Computed values

We ran r2SCAN+rVV10 on the 121Sb Mössbauer spectrum of Cs2KSbCl6 (P21/c) and found that its Sb Mössbauer isomer shift with respect to InSb is -10.93 mm/s, its quadrupolar coupling constant at the Sb nucleus is 0.15 mm/s, its EFG V<sub>zz</sub> (Sb) is -0.33 ×10²¹ V/m² and its EFG asymmetry parameter η at the Sb site is 0.82. When germanium-site copper in β-trigermanium tetranitride (site fraction 1/18) is calculated with PBEsol+DMFT, the max. long-lived d moment (PM state) is 0.057 μB and the largest instantaneous d-electron local moment is 0.444 μB. We ran r²SCAN on FeCrTeO<sub>6</sub> (P4<sub>2</sub>nm) and found that its phonon MFP at 50% of cumulative κ<sub>L</sub> at room temperature from the Boltzmann transport equation with r2SCAN is 89.6 nm and its four-phonon contribution to the total scattering rate of heat-carrying phonons at room temperature (BTE, r2SCAN) is 2.8 %. When the Sc-Ir-Bi compound Sc4IrBi2 (I4/mcm, No. 140) is calculated with r²SCAN, the worst-axis resistivity scaling figure of merit ρ<sub>0</sub> × λ is 91.8 ×10⁻¹⁶ Ω m² and the transport spin polarization is -96 %. When MnFe<sub>8</sub>Ni<sub>3</sub> (Pmmm) is calculated with WC, the electronic DOS in a window of about ±0.4 eV centered on the Fermi energy is 1.133 states/eV per atom, the electron spin polarization in an energy window around E<sub>F</sub> is -29.34 % and the maximum atom-resolved spin moment is 2.818 μB. We ran r²SCAN on BaAlSi<sub>4</sub>O<sub>3</sub>N<sub>5</sub> (Cmc2<sub>1</sub>) (absolute temperature 600 K) and found that its κ<sub>L</sub> is 2.2 W m⁻¹ K⁻¹, its isotopically pure lattice thermal conductivity is 2.2 W m⁻¹ K⁻¹, its lattice thermal conductivity κ<sub>L</sub> for 100 nm grains is 2.1 W m⁻¹ K⁻¹, its lattice component of thermal diffusivity is 0.80 mm²/s, its C<sub>V</sub>/V is 2.72 MJ/(m³ K) and its heat-capacity-weighted anharmonic linewidth-to-frequency ratio in percent is 4.4. We ran HSE on GdPaO4 (R-3m) and found that its computed electronic band gap is 4.99 eV. When Ba<sub>2</sub>Ru<sub>3</sub>O<sub>10</sub> (C2/m) (double counting: fixed, bands: r2scan, kelvin: 600) is calculated with r2SCAN+DMFT at 600 K with a fixed double counting, paramagnetic, the band gap of the paramagnetic state from DMFT is 0.0 eV, the largest persistent on-site moment along one axis in the paramagnetic DMFT solution is 1.42 μB and the maximum DMFT instantaneous local moment √⟨m_z²⟩ is 2.07 μB.